When B1 BaTe (under uniaxial strain of +1.5% in the [110] direction) is calculated with HSEsol, the calculated band gap is 2.16 eV. When Ra₄PtGa₂ in P3̄m1, no. 164 is calculated with DFT-r2SCAN, the net moment is 0.00 μB per atom.